Calculated properties

SrMoF6 (C2)
functional: PBEsol
lattice parameter a: 5.423 Å
b: 9.393 Å
lattice constant c: 5.302 Å
density: 3.659 g/cc
mean NN distance: 2.016 Å
Mo–neighbour distance averaged over the 6 closest atoms: 1.958 Å

(11-1)-oriented Ag₂HgSnTe₂Se₂ surface (C2, no. 5)
functional: r2SCAN+rVV10
remark: perhaps lowered by a distortion
E_surf: 0.34 J/m^2